Simulation summary

GaNi2Ge3 (C2221); r2SCAN meta-GGA; ħω_p (intraband, unscreened): 4.43 eV; smallest principal Drude plasma energy ħω_p: 3.08 eV; lowest plasmon excitation energy: 17.42 eV; solar-weighted absorptance of an optically thick sample: 40 %; T_vis of a 10 nm film: 17 %; bandwidth of hyperbolic dispersion: 0.00 eV
TlLiTeSe3 (Cmcm); r2SCAN+rVV10; ħω_p (intraband, unscreened): 2.23 eV; smallest principal Drude plasma energy ħω_p: 0.93 eV; lowest plasmon excitation energy: 15.38 eV; solar-weighted absorptance of an optically thick sample: 50 %; T_vis of a 10 nm film: 19 %; bandwidth of hyperbolic dispersion: 0.00 eV